AM05 predicts that cubic BaTiO3 (Pm-3m) has a unit cell volume (Z = 1) of 63.04 Å³.